DFT results

* Ta2SiC in P63/mmc, partner: Cu(111), face: (0 0 1): r2SCAN meta-GGA W_adh with Cu(111) (DFT, r²SCAN) 3.81 J/m2